Simulation summary

1. LaAl3(BO3)4 (R32): DFT (r2SCAN) volume 9.3 Å3/atom
2. RhPtIn4 (P4/mmm): DFT (r2SCAN) DOS at the Fermi level (SOC included) 0.41 per eV per atom